formula; system; theory; remark; 1σ site-to-site variation in the vertical trap level above EV, charge state change -2 to -1 [eV]
a-Si40N40O20; silicon-site germanium; HSE06 hybrid DFT; "this method missed its lab check in oxides; a learned potential made the glass; only 2 of 6 sites gave a value"; 0.02